Computed values

1. V2GdK2RbO8 (No. 164): r2SCAN meta-GGA net magnetic moment 0.50 μB per atom
2. iron palladium chloride Fe2PdCl8 (No. 12): r²SCAN+U+rVV10 net magnetic moment 0.00 μB per atom
3. Li3FeB2O6 (No. 2): r²SCAN+U net magnetic moment 0.00 μB per atom
4. sodium yttrium zinc telluride NaYZn2Te4 (No. 164): r²SCAN+rVV10 net magnetic moment 0.00 μB per atom
5. Y2PS (No. 166): r²SCAN+rVV10 net magnetic moment 0.00 μB per atom
6. barium copper antimonide BaCu3Sb2 (No. 12): r²SCAN+rVV10 net magnetic moment 0.00 μB per atom
7. barium manganese iridium phosphide BaMnIrP2 (No. 119): r2SCAN meta-GGA net magnetic moment 0.00 μB per atom
8. HgCrTeO6 (C2/c): r2SCAN meta-GGA net magnetic moment 0.00 μB per atom
9. tungsten oxide W2O5 (No. 65): r2SCAN meta-GGA net magnetic moment 0.00 μB per atom
10. calcium cobalt arsenide CaCo2As2 (No. 139): r2SCAN meta-GGA net magnetic moment 0.33 μB per atom
11. lithium iron hafnium oxide Li4FeHfO6 (No. 5): r²SCAN+U net magnetic moment 0.00 μB per atom
12. barium silver bismuth oxide Ba3AgBi4O12 (No. 139): r2SCAN meta-GGA net magnetic moment 0.00 μB per atom